DFT results

Formula, Space group, System, Theory, Remark, Result, observed
Ti2Ir2BiAs, Pm, "N on As's site, site 1a at 0.99 0 0.51", DD-RSH-CAM, -, trap level Et − Ev (2-/3-) 0.61 eV; trap depth Ec − Et (2-/3-) 0.40 eV, -
α-Al2O3, -, N-Ga pair (N_O–Ga_Al), PBE0, Ga_Al–N_O(+4) may not be converged, trap level Et − Ev (4+/3+) 0.65 eV, -
MgCd3S4, P-43m, Al on Mg's site, r2SCAN+rVV10 with HSE06 band edges, -, trap level Et − Ev (+/0) 2.65 eV; donor ionization energy (+/0) 0.04 eV, -
Al2Cu3GaSe6, C2, "N-for-Se substitution, site 4c at 0.08 0.38 0.67", r2SCAN with HSE06 band edges, -, acceptor ionization energy (0/-) 0.08 eV; trap depth Ec − Et (0/-) 1.83 eV, -
beta-BaF6Zr, -, "F-site vacancy, site 16o at 0.19 0.13 0.75", DD-RSH-CAM, -, trap level Et − Ev (+/0) 10.53 eV; donor ionization energy (+/0) 1.95 eV; acceptor ionization energy (0/-) 11.16 eV, -
open-framework Si (Si24), Cmcm, "As at a substitutional site, site 8f at 0 0.24 0.05", HSE06, -, trap level Et − Ev (+/0) 1.00 eV; donor ionization energy (+/0) 0.03 eV, "Si (Fd-3m): defect level below the conduction band 53.51 meV (for As, donor), defect level below the conduction band 53.7 meV (single crystal, for As, donor)"
tetragonal BaTiO3, P4mm, Mo on Ba's site, DD-RSH-CAM, "By its imaginary polar vibration the perfect crystal would distort at 0 K, and these numbers are for the undistorted form", trap level Et − Ev (4+/3+) 2.12 eV; trap depth Ec − Et (4+/3+) 2.22 eV; trap level Et − Ev (3+/2+) 2.52 eV; trap depth Ec − Et (3+/2+) 1.82 eV, -
Ag3S4Ta, P-43m, N-for-S substitution, HSE06, -, acceptor ionization energy (0/-) 0.73 eV; trap depth Ec − Et (0/-) 2.05 eV, -
argutite (GeO2), -, Si-As pair (Si_Ge–As_Ge), HSE06, -, trap level Et − Ev (+/-) 3.51 eV; trap depth Ec − Et (+/-) 0.23 eV, -
amorphous ZrO2, -, "Ti on Zr's site, mean over sites", HSE06, this method failed its lab check; a learned potential made the glass, trap level Et − Ev (+/0) 0.87 eV; donor ionization energy (+/0) 4.34 eV; acceptor ionization energy (0/-) 3.61 eV; trap depth Ec − Et (0/-) 1.60 eV; trap level Et − Ev (-/2-) 4.77 eV; trap depth Ec − Et (-/2-) 0.44 eV, -
Tb3ONSe2, C2/m, N vacancy, HSE06, further charges may be stable; 4f levels left out, trap level Et − Ev (3+/2+) 1.13 eV; trap depth Ec − Et (3+/2+) 1.80 eV; trap level Et − Ev (2+/+) 1.80 eV; trap depth Ec − Et (2+/+) 1.14 eV, -
O5PdSr2Zn, Cmc21, "Li-for-Sr substitution, site 4a at 0 0.1 0", HSE06, -, trap level Et − Ev (+/-) 0.80 eV; trap depth Ec − Et (+/-) 1.12 eV, -
Mg3Si6P8, P4332, "O on P's site, site 24e at 0.11 0.14 0.38", r2SCAN with HSE06 band edges, -, trap level Et − Ev (+/-) 1.86 eV; trap depth Ec − Et (+/-) 0.83 eV, -
Sc6MoO12, R-3, Mo on Sc's site, HSE06, further charges may be stable, trap level Et − Ev (3+/2+) 2.76 eV; trap depth Ec − Et (3+/2+) 1.03 eV; trap level Et − Ev (2+/+) 3.07 eV; trap depth Ec − Et (2+/+) 0.73 eV, -
beta-Ga2O3, C2/m, N-F pair (N_O–F_O), PBE0, F_O–N_O(+4) may not be converged, trap level Et − Ev (4+/2+) 1.04 eV, -
monoclinic HfO2, -, Zr-Nb pair (Zr_Hf–Nb_Hf), HSE06, -, trap level Et − Ev (+/0) 3.75 eV; donor ionization energy (+/0) 1.94 eV; acceptor ionization energy (0/-) 4.49 eV; trap depth Ec − Et (0/-) 1.20 eV, -
Cu2GeHgS3Se, Cm, "F-for-S substitution, site 4b at 0.35 0.28 0.22", HSE06, -, trap level Et − Ev (+/0) 0.94 eV; donor ionization energy (+/0) 0.00 eV, -
Hf3O8Si, I-42m, "F-for-O substitution, site 8i at 0.19 0.19 0.16", HSE06, further charges may be stable, trap level Et − Ev (+/0) 5.61 eV; donor ionization energy (+/0) 0.71 eV, -
Na2Ba2UO2S4, P-1, "S vacancy, site 2i at 0.32 0.66 0.82", DD-RSH-CAM, further charges may be stable, trap level Et − Ev (2+/+) 1.86 eV; trap depth Ec − Et (2+/+) 1.80 eV; trap level Et − Ev (+/0) 2.99 eV; donor ionization energy (+/0) 0.67 eV, -
AgS3SnY, Pnma, "S-site vacancy, site 4c at 0.39 0.25 0.05", DD-RSH-CAM, further charges may be stable, trap level Et − Ev (2+/0) 1.34 eV; trap depth Ec − Et (2+/0) 0.73 eV, -
O4ScTa, Pnc2, Mg-for-Sc substitution, DD-RSH-CAM, further charges may be stable, trap level Et − Ev (+/0) 1.50 eV; donor ionization energy (+/0) 4.86 eV; acceptor ionization energy (0/-) 1.89 eV; trap depth Ec − Et (0/-) 4.47 eV, -
cubic Y2O3, Ia-3, Zr on Y's site next to a vacancy of Y, r2SCAN, at or just beyond a band edge in HSE06, trap level Et − Ev (2-/3-) 5.01 eV, -
Zn2TeS, Cm, interstitial H, r2SCAN with HSE06 band edges, -, trap level Et − Ev (+/-) 1.00 eV; trap depth Ec − Et (+/-) 1.10 eV, -
kotoite-type B2Mg3O6, -, "Cl-for-O substitution, site 8h at 0.2 0.7 0.36", DD-RSH-CAM, -, trap level Et − Ev (+/-) 6.80 eV; trap depth Ec − Et (+/-) 2.90 eV, -
zinc-blende CdTe, F-43m, Ag on Cd's site next to P on Te's site, HSE06, -, trap level Et − Ev (-/2-) 0.84 eV; trap depth Ec − Et (-/2-) 0.68 eV, -
AgGaHg2S4, I-42m, S-site vacancy, r2SCAN with HSE06 band edges, further charges may be stable, trap level Et − Ev (2+/0) 0.69 eV; trap depth Ec − Et (2+/0) 0.49 eV, -
hexagonal GaN, -, F-Mn pair (F_i–Mn_Ga), r2SCAN, Mn_Ga–F_i can rearrange into a lower defect, trap level Et − Ev (2+/+) -0.23 eV; trap level Et − Ev (+/0) 0.43 eV; acceptor ionization energy (0/-) 1.01 eV; trap level Et − Ev (-/2-) 2.77 eV, -
2H-BaNiO3, P63/mmc, F on O's site, r2SCAN with HSE06 band edges, further charges may be stable, trap level Et − Ev (+/0) 1.79 eV; donor ionization energy (+/0) 1.46 eV, -
ScOCl, Pmmn, Cl vacancy, r2SCAN+rVV10 with HSE06 band edges, further charges may be stable, trap level Et − Ev (+/0) 4.49 eV; donor ionization energy (+/0) 1.51 eV, -
BiO9Sb3, P21/m, H interstitial defect, HSE06, further charges may be stable, trap level Et − Ev (+/0) 3.64 eV; donor ionization energy (+/0) 0.04 eV, -
AsSbSe2Te, R3m, "F-for-Se substitution, site 3a at 0 0 0.39", HSE06, -, trap level Et − Ev (+/0) 0.48 eV; donor ionization energy (+/0) 0.00 eV, -
InS3Sb, Pnma, Sn-for-Sb substitution, HSE06, further charges may be stable, trap level Et − Ev (+/-) 0.85 eV; trap depth Ec − Et (+/-) 1.29 eV, -